MgAs2 (space group I4122)
functional: r2SCAN meta-GGA
average QTAIM charge of Mg: 1.59 e
average QTAIM charge of As: -0.80 e

V2NiPd6 (space group Fmmm)
functional: r2SCAN meta-GGA
elastic stiffness C44: 92.9 GPa
elastic stiffness C55: 107 GPa
elastic stiffness C66: 92.0 GPa

La2PTe (space group No. 166), using the La2AsTe cell parameters
functional: HSE06 hybrid DFT
lowest optical-branch frequency at the BZ center (negative for an imaginary mode): 94.87 1/cm

Ru7Co (space group No. 187)
functional: r2SCAN meta-GGA
thermal expansion coefficient along the a axis at 300 K: 6.2 ppm/°C
α_b (300 K): 6.2 ppm/°C
linear thermal expansion coefficient along the c axis at 300 K: 9.1 ppm/°C